Computed values

Zn5In2TeSe7 (Cm)
functional: DFT-PBEsol
conventional cell volume (Z = 2): 747.8 Å³

Sr2RhSi3 (P6/mmm)
functional: DFT-r2SCAN
conventional cell volume (Z = 2): 274.7 Å³
volume per atom: 22.89 Å³

LiNb3O8 (P2_1/c)
functional: DFT (LDA)
conventional cell volume: 528.0 Å³
number of atoms in the cell: 48

Ag5Au4Ge (P4/mmm)
functional: DFT-r2SCAN
conventional cell volume (10 atoms): 174.6 Å³

Mg4CdS3Se2 (R3m)
functional: DFT-r2SCAN
conventional cell volume (hexagonal axes): 576.7 Å³
number of atoms in the cell: 30
volume per atom: 19.22 Å³

Ca2YH2F5 (Imm2)
functional: DFT-r2SCAN
conventional cell volume: 238.4 Å³
number of atoms in the cell: 20
volume per atom: 11.92 Å³

NiGaS2 (I212121)
functional: DFT-r2SCAN
conventional cell volume: 287.4 Å³
number of atoms in the cell: 16

In5Sb3As2 (C2)
functional: DFT-r2SCAN
conventional cell volume (20 atoms): 647.9 Å³

HgS (P3221)
functional: PET-OMAD-S (machine-learned potential)
conventional cell volume: 139.3 Å³
number of formula units Z: 3

RbBaTiTaO6 (Cmc2_1)
functional: DFT-r2SCAN
conventional cell volume: 1094 Å³
number of formula units Z: 8

PbSrRu2O6 (Amm2)
functional: MACE-MPA-0 (machine-learned potential)
conventional cell volume (Z = 2): 253.5 Å³

Co2Sb2Se5 (Pmn21)
functional: r2SCAN+rVV10
conventional cell volume (Z = 2): 366.5 Å³

SnSi5C2Ge4 (Pm)
functional: PET-OMAD-S (machine-learned potential)
conventional cell volume: 210.0 Å³
number of atoms in the cell: 12

Rh3InGaS2 (R-3m)
functional: DFT-HSE06
conventional cell volume (hexagonal axes): 351.9 Å³
number of atoms in the cell: 21

B1 NaF
functional: DFT-PBE
conventional cell volume: 103.3 Å³
number of formula units Z: 4

V2Mn3Al (P-3m1)
functional: DFT-r2SCAN
conventional cell volume: 81.30 Å³
number of atoms in the cell: 6

Ba3N (Cmme)
functional: DFT-HSE06
conventional cell volume (16 atoms): 752.6 Å³

In4Al2B2Sb7As (Amm2)
functional: DFT-PBEsol
conventional cell volume: 902.8 Å³
number of atoms in the cell: 32

Hg4STe3 (P-43m)
functional: DFT (LDA)
conventional cell volume: 247.7 Å³
number of formula units Z: 1

CaEu3Pt4 (Pmm2)
functional: DFT-PBE
conventional cell volume: 193.8 Å³
number of atoms in the cell: 8

chalcopyrite CuBSe2
functional: r2SCAN+rVV10
conventional cell volume (16 atoms): 267.7 Å³

YCuBC (P4/nmm)
functional: DFT (LDA)
conventional cell volume (Z = 2): 95.42 Å³

AgGa4 (Ccce)
functional: DFT-PBEsol
conventional cell volume (Z = 4): 365.9 Å³

Nb2CSTe (P3m1)
functional: r2SCAN+D3(BJ)
conventional cell volume: 87.77 Å³
number of formula units Z: 1
volume per atom: 17.55 Å³